Crystal, Symmetry, Method, Volume of the unit cell [Å³], Number of formula units Z
cubic hafnium telluride (HfTe2), "Fd-3m, no. 227", MACE-MPA-0 (machine-learned potential), 1560, 16